rhombohedral NbHPo2 in R3m was studied in r2SCAN+rVV10 shifted to the HSE06 gap, where its long-wavelength limit of the optical refractive index n∞ equals 3.89, its electronic dielectric constant equals 15.1, its refractive index at 589 nm equals 4.89, its birefringence Δn at long wavelengths equals 0.350, its birefringence Δn at 589 nm equals 0.568 and its direct absorption edge (α = 1 μm⁻¹) equals 1.65 eV.
Within r2SCAN shifted to the HSE06 gap, double perovskite Gd2MgTiO6 is found to have a long-wavelength limit of the optical refractive index n∞ of 2.09, an electronic dielectric constant of 4.38, a refractive index at 589 nm of 2.14, a birefringence Δn at long wavelengths of 0.037, a birefringence Δn at 589 nm of 0.040 and an Abbe's number of 33.
rhombohedral RbK2Cu3Sb2 in R-3m was studied in r2SCAN+rVV10 shifted to the HSE06 gap, where its long-wavelength limit of the optical refractive index n∞ equals 2.78, its electronic dielectric constant equals 7.73, its refractive index at 589 nm equals 3.63, its birefringence Δn at long wavelengths equals 0.047, its birefringence Δn at 589 nm equals 0.499 and its direct absorption edge (α = 1 μm⁻¹) equals 1.83 eV.
trigonal Cs3CaHg2Cl9 in P-3m1 was studied in r2SCAN+rVV10 shifted to the HSE06 gap, where its long-wavelength limit of the optical refractive index n∞ equals 1.84, its electronic dielectric constant equals 3.40, its refractive index at 589 nm equals 1.91, its birefringence Δn at long wavelengths equals 0.017, its birefringence Δn at 589 nm equals 0.042 and its direct absorption edge (α = 1 μm⁻¹) equals 2.69 eV.
rhombohedral NdMn3V4O12 in R-3 was studied in r2SCAN+U shifted to the HSE06 gap (remark: 4f levels left out), where its long-wavelength limit of the optical refractive index n∞ equals 2.85, its electronic dielectric constant equals 8.13, its refractive index at 589 nm equals 2.98, its direct absorption edge (α = 1 μm⁻¹) equals 1.62 eV, its computed absorption edge offset above Eg equals 0.02 eV and its direct absorption edge (α = 10 μm⁻¹) equals 1.77 eV.
Within r2SCAN+rVV10 shifted to the HSE06 gap, AuScTe2 in P-421m is found to have a long-wavelength limit of the optical refractive index n∞ of 3.85, an electronic dielectric constant of 14.8, a refractive index at 589 nm of 5.27, a birefringence Δn at long wavelengths of 0.325, a birefringence Δn at 589 nm of 1.110 and a direct absorption edge (α = 1 μm⁻¹) of 0.75 eV.
monoclinic Ba3BiP in P2_1/c was studied in r2SCAN+rVV10 shifted to the HSE06 gap, where its long-wavelength limit of the optical refractive index n∞ equals 3.08, its electronic dielectric constant equals 9.51, its refractive index at 589 nm equals 3.45, its birefringence Δn at long wavelengths equals 0.207, its birefringence Δn at 589 nm equals 0.510 and its direct absorption edge (α = 1 μm⁻¹) equals 1.34 eV.
Within r2SCAN+rVV10 shifted to the HSE06 gap, monoclinic C6H4BrNO2Pb in C2/c is found to have a long-wavelength limit of the optical refractive index n∞ of 1.92, an electronic dielectric constant of 3.68, a refractive index at 589 nm of 1.98, a birefringence Δn at long wavelengths of 0.198, a birefringence Δn at 589 nm of 0.212 and an Abbe's number of 21.